DFT results

Cr0.375W0.625Te2 (P6_3/mmc), random substitutional alloy by r2SCAN+rVV10 => average sphere-integrated spin moment magnitude per W atom 0.06 μB, average sphere-integrated spin moment magnitude per Cr atom 2.62 μB
Rh1.5V0.5O3 (R-3c), random substitutional alloy by r2SCAN+U => average sphere-integrated spin moment magnitude per V atom 1.48 μB